First-principles data

compound; symmetry; theory; calculated band gap [eV]
AlRhO₃; P6₃/mmc; GW (G0W0@r2SCAN); 3.54